crystal, symmetry, functional, states at the Fermi level [per eV per atom]
DyCo2In, Pmma, r2SCAN, 0.55